First-principles data

When monoclinic C₄H₁₀CuN₁₂ (P2₁/c) is calculated with r2SCAN+rVV10, the elastic constant (C44) is 12.1 GPa, the elastic constant (C55) is 13.3 GPa, the elastic constant (C66) is 13.7 GPa, the elastic constant (C15) is 8.1 GPa, the elastic constant (C25) is -4.0 GPa and the elastic constant (C35) is 5.0 GPa.
We ran r2SCAN+rVV10 on C11H14O3S2 (P21) and found that its elastic constant (C44) is 5.4 GPa, its elastic constant (C55) is 5.1 GPa, its elastic constant (C66) is 3.7 GPa, its elastic constant (C15) is -1.5 GPa, its elastic constant (C25) is 1.4 GPa and its elastic constant (C35) is -2.5 GPa.
When C22H19NOSe (P1) is calculated with r2SCAN+rVV10, the elastic constant (C44) is 3.0 GPa, the elastic constant (C55) is 3.1 GPa, the elastic constant (C66) is 4.6 GPa, the elastic constant (C14) is 0.4 GPa, the elastic constant (C15) is 0.1 GPa and the elastic constant (C16) is -1.0 GPa.
We ran r²SCAN on monoclinic AgAsS₂ (C2/c) and found that its elastic constant (C46) is -1.5 GPa.
When orthorhombic CoNb₂Pt₅ (Amm2) is calculated with r²SCAN, the elastic constant (C44) is 111 GPa, the elastic constant (C55) is 80.3 GPa and the elastic constant (C66) is 87.5 GPa.
We ran r²SCAN on rhombohedral IrLa₆O₁₂ (R3̄) and found that its elastic constant (C11) is 199 GPa, its elastic constant (C12) is 104 GPa, its elastic constant (C13) is 88.8 GPa, its elastic constant (C33) is 207 GPa, its elastic constant (C44) is 53.0 GPa and its elastic constant (C14) is 0.9 GPa.
We ran r²SCAN on monoclinic As₂SSc₆Se₃ (C2/m) and found that its elastic constant (C11) is 195 GPa, its elastic constant (C12) is 34.0 GPa, its elastic constant (C13) is 38.8 GPa, its elastic constant (C22) is 164 GPa, its elastic constant (C23) is 74.1 GPa and its elastic constant (C33) is 157 GPa.
We ran r2SCAN+U on monoclinic CrF₅Mg (P2₁/c) and found that its elastic constant (C11) is 81.1 GPa, its elastic constant (C12) is 51.1 GPa, its elastic constant (C13) is 15.0 GPa, its elastic constant (C22) is 138 GPa, its elastic constant (C23) is 25.5 GPa and its elastic constant (C33) is 119 GPa.